DFT results

ScZn2Ge (space group P4/mmm) | r²SCAN, harmonic | top of the phonon spectrum by r2SCAN 285 cm⁻¹ | lowest phonon among the waves that double the cell (negative if imaginary) by r2SCAN 34 cm⁻¹ | ratio of the lowest phonon gap's upper edge to its lower (1 if there is no gap) by r2SCAN 1.2 | root-mean-square displacement of Ge along one axis at 0 K by r2SCAN 0.0426 Å | mean frequency of Ge's vibrations by r2SCAN 145 cm⁻¹ | mean force constant of Ge by r2SCAN 101 N/m
V3B2 (space group P4/mbm) | r²SCAN, harmonic | top of the phonon spectrum by r2SCAN 772 cm⁻¹ | lowest phonon among the waves that double the cell (negative if imaginary) by r2SCAN 160 cm⁻¹ | ratio of the lowest phonon gap's upper edge to its lower by r2SCAN (1 if there is no gap) 1.39
ZnInGaTe4 (space group I-4) | r²SCAN, harmonic | top of the phonon spectrum by r2SCAN 218 cm⁻¹ | lowest phonon among the waves that double the cell (negative if imaginary) by r2SCAN 32 cm⁻¹ | ratio of the lowest phonon gap's upper edge to its lower (1 if there is no gap) by r2SCAN 1.12 | root-mean-square displacement of In along one axis at 0 K by r2SCAN 0.0428 Å | mean frequency of In's vibrations by r2SCAN 117 cm⁻¹ | mean force constant of In by r2SCAN 115 N/m
SnGe (space group F-43m) | r²SCAN, harmonic | top of the phonon spectrum by r2SCAN 236 cm⁻¹ | lowest phonon among the waves that double the cell (negative if imaginary) by r2SCAN 46 cm⁻¹ | ratio of the lowest phonon gap's upper edge to its lower (1 if there is no gap) by r2SCAN 1.06 | harmonic heat capacity per volume at 298 K by r2SCAN 1.364 MJ/(m³·K)